| Crystal | Symmetry | Functional | Electron effective mass along c [m_e] | Electron m* (∥ a) [m_e] | b-axis electron effective mass [m_e] |
|---|---|---|---|---|---|
| thallium cadmium triiodide | Pnma | r²SCAN+rVV10 | 0.32 | 0.65 | 1.5 |